{"formula": "GaCdAsS", "sg": "R3m", "xc": "DFT (LDA)", "volume [Å³/atom]": 23.0}
{"formula": "FeZr6Se2", "sg": "P-62m", "xc": "DFT-r2SCAN", "calculated band gap [eV]": 0.00}
{"formula": "Ta3CoB7", "sg": "Cmcm", "xc": "DFT-r2SCAN", "permittivity at 633 nm (ε1)": -1.2, "permittivity at 633 nm (ε2)": 27}
{"formula": "In5Sb3S3", "sg": "Pmm2", "xc": "DFT-PBEsol", "calculated band gap [eV]": 0.00}
{"formula": "Y2DyK3O6", "sg": "C2/m", "xc": "DFT-r2SCAN", "remark": "4f levels left out", "calculated least direct gap [eV]": 4.63}
{"formula": "(001) RhCoBaGe2 surface", "sg": "I-4m2", "case": "top layer a half layer of Ba, then Ge", "xc": "DFT-r2SCAN", "work function [eV]": 1.36}
{"formula": "PdRhO2 delafossite", "case": "uniaxial strain ∥ [11-20]: -1%", "xc": "DFT-PBEsol", "lowest optical phonon at the zone centre (negative if imaginary) [cm⁻¹]": 144.6}
{"formula": "PuUSr2O6", "sg": "P21/c", "xc": "DFT-HSE06", "sizes of the largest moments within atomic spheres (Pu) [μB]": 4.36, "sizes of the largest moments within atomic spheres (U) [μB]": 0.92}
{"formula": "Al4SrO7", "sg": "C2/c", "case": "under biaxial strain of -1% in the (001) plane", "observed": "Al4SrO7 (C2/c): optical gap = 5.11 eV (powder, doped with 15% Dy3+, combustion synthesis, UV absorption)", "xc": "DFT-HSE06", "calculated smallest direct gap [eV]": 5.658}
{"formula": "Al6AuCa", "sg": "P4/mmm", "xc": "DFT-r2SCAN", "interband ε2 (0.5 eV)": 30, "interband ε2 (0.75 eV)": 29, "interband ε2 (1 eV)": 33, "interband ε2 (1.25 eV)": 30, "interband ε2 (1.5 eV)": 29, "interband ε2 (2 eV)": 24}
{"formula": "Nb2WV2", "sg": "R-3m", "xc": "DFT-PBEsol", "volume [Å³/atom]": 15.3}
{"formula": "CdIn2GeAs4", "sg": "I-42m", "case": "In on Cd's site, in the growth that favours it most", "xc": "r2SCAN+rVV10 with HSE06 band edges", "formation energy with Fermi level at valence band top (charge +1) [eV]": -0.25, "formation energy with Fermi level at valence band top (charge 0) [eV]": 0.22}
{"formula": "AuAgY2Te", "sg": "Amm2", "xc": "DFT-PBEsol", "lattice constant b [Å]": 4.544, "density [g/cm³]": 7.918, "mean distance to the nearest neighbour [Å]": 2.938, "mean distance from Ag to its 3 nearest neighbours [Å]": 2.618, "mean distance from Au to its 3 nearest neighbours [Å]": 2.618}
{"formula": "MnGaSi", "sg": "I4/mmm", "xc": "isotropic Eliashberg theory in r2SCAN", "superconducting temperature by isotropic Eliashberg theory [K]": 0.0}
{"formula": "a-HfO2-Nb2O5 (molar ratio 94.7:5.3)", "xc": "r2SCAN+rVV10", "remark": "a learned potential made the glass", "Cahill-Pohl minimum thermal conductivity at 300 K [W/(m K)]": 0.92, "Cahill-Pohl minimum thermal conductivity at high temperature [W/(m K)]": 1.0, "longitudinal speed of sound [km/s]": 4.76, "transverse speed of sound [km/s]": 2.46}
{"formula": "a-Al0.45Si0.42La0.13O0.98N0.48", "xc": "DFT-r2SCAN", "remark": "a learned potential made the glass", "formation energy [eV/atom]": -2.452}
{"formula": "AuCu on AlSb(110)", "xc": "r2SCAN with HSE06 band edges", "remark": "this method failed its lab check", "electron barrier [eV]": 0.96, "hole barrier [eV]": 0.61}
{"formula": "AuCuBa2", "sg": "R3m", "xc": "r2SCAN+rVV10", "bulk modulus [GPa]": 20}
{"formula": "MoBa2O5", "sg": "I4mm", "xc": "DFT-r2SCAN", "static dielectric constant": 16.0}
{"formula": "Sc2CBr2", "sg": "P-3m1", "xc": "r2SCAN+rVV10", "formation energy [eV/atom]": -1.53}
{"formula": "rock-salt BaSe", "case": "Se self-interstitial, optimal growth conditions for forming the defect", "xc": "r2SCAN+rVV10 with HSE06 band edges", "formation energy with Fermi level in mid gap [eV]": 1.46}
{"formula": "MgZn7O8", "sg": "Cm", "xc": "DFT-r2SCAN", "remark": "signs depend on the cell's orientation", "Pockels coefficient (r11) [pm/V]": 3.61, "Pockels coefficient (r21) [pm/V]": -1.81, "Pockels coefficient (r31) [pm/V]": -1.78, "Pockels coefficient (r62) [pm/V]": -1.49, "Pockels coefficient (r53) [pm/V]": -1.48, "Pockels coefficient (r42) [pm/V]": -0.11}
{"formula": "MnHoSi", "sg": "Pnma", "xc": "DFT-r2SCAN", "shear modulus [GPa]": 59.6, "Young's modulus [GPa]": 146, "Poisson ratio": 0.22, "density [g/cm³]": 7.33, "hydrostatic bulk modulus [GPa]": 85.9, "universal anisotropy index": 0.61}
{"formula": "AlPd2Sc2", "sg": "C2/c", "xc": "DFT-r2SCAN", "formation energy [eV/atom]": -0.84}
{"formula": "ordered Ba0.5Ca0.5ZnCd", "sg": "P-3m1", "xc": "DFT-r2SCAN", "volume [Å³/atom]": 27.3}
{"formula": "half-Heusler NiErSb", "sg": "F-43m", "xc": "DFT-r2SCAN", "largest longitudinal e [C/m²]": 0.38, "largest longitudinal d [pC/N]": 3.3, "largest shear d [pC/N]": 5.7, "size of hydrostatic d [pC/N]": 0.0, "largest longitudinal g [mV m/N]": 18.7, "largest thickness coupling k2 [%]": 0.5}
{"formula": "α-SnWO4(010)/cubic GaP(110) interface", "xc": "r2SCAN+rVV10 with HSE06 band edges", "valence offset (film less substrate) [eV]": -0.36, "conduction offset (film less substrate) [eV]": -0.80}
{"formula": "MgBe2S3", "sg": "Cc", "case": "F on S's site, site 4a at 0.35 0.4 0.09, in the growth that favours it most", "xc": "r2SCAN with HSE06 band edges", "formation energy with Fermi level at valence band top (charge +1) [eV]": -1.24, "formation energy with Fermi level at valence band top (charge -1) [eV]": 6.01}
{"formula": "FeCoCaF6", "sg": "P42nm", "xc": "r2SCAN+U", "mean on site force constant (Ca) [N/m]": 170, "mean on site force constant (Co) [N/m]": 197, "mean on site force constant (Fe) [N/m]": 178, "mean on site force constant (F) [N/m]": 100}
{"formula": "Ni5Fe4", "sg": "I4/mmm", "xc": "DFT-PBEsol", "phonon-limited resistivity at 300 K [μΩ cm]": 2.7}
{"formula": "AgPd2IrO6", "sg": "R3", "case": "lattice parameters set to IrNi2AgO6 values", "xc": "PBEsol+DMFT", "largest lasting moment of a d shell in the paramagnet [μB]": 0.179, "largest instantaneous moment of a d shell [μB]": 1.156, "mass enhancement of the quasiparticles": 1.087}
{"formula": "LuCs3As2", "sg": "Ibam", "xc": "r2SCAN + spin-orbit coupling", "valence spin splitting [meV]": 0.00, "valence spin splitting coefficient α [eV Å]": 0.00, "conduction spin splitting [meV]": 0.00, "conduction spin splitting coefficient α [eV Å]": 0.00}